Computed values

Calculations on Cs2MgSnS4 [I-4] with r2SCAN+rVV10 yield a zz component of the S electric-field-gradient tensor in its principal axis system of 13.7 ×10²¹ V/m², a S quadrupolar asymmetry parameter η_Q of 0.05, a magnitude of e²qQ/h at the S site of 22.9 MHz and a highest pure quadrupole resonance frequency of sulfur of 11.5 MHz.

With DFT-r2SCAN, we obtain for Zr2GeSiS2 [P-4m2] (remark: metallic, and in good metals electrons carry most of the heat) a ratio of bulk modulus to shear modulus of 1.45, a compressional wave velocity of 6.75 km s⁻¹, a transverse sound velocity of 4.04 km s⁻¹, a mean sound velocity v_m of 4.48 km s⁻¹, a Debye temp. of 514 K and a minimum phonon thermal conductivity of 1.2 W/(m K).